Computed values

Cr₂HfS₄ [C2/m, #12] was studied in r2SCAN, where its single-axis rms displacement u_rms (Cr, 0 K) equals 0.044 Å, its single-axis rms displacement u_rms (Hf, 0 K) equals 0.032 Å and its single-axis rms displacement u_rms (S, 0 K) equals 0.050 Å. Cs₂IrOCl₅ [Cmcm, #63] was studied in r2SCAN+rVV10, where its single-axis rms displacement u_rms (Cs, 0 K) equals 0.050 Å, its single-axis rms displacement u_rms (Ir, 0 K) equals 0.037 Å, its single-axis rms displacement u_rms (O, 0 K) equals 0.074 Å and its single-axis rms displacement u_rms (Cl, 0 K) equals 0.063 Å. Within r2SCAN, ErAgPb [P-62m, #189] is found to have a single-axis rms displacement u_rms (Er, 0 K) of 0.037 Å, a single-axis rms displacement u_rms (Ag, 0 K) of 0.047 Å and a single-axis rms displacement u_rms (Pb, 0 K) of 0.035 Å. sodium [Im-3m, #229] was studied in r2SCAN, where its single-axis rms displacement u_rms (Na, 0 K) equals 0.100 Å.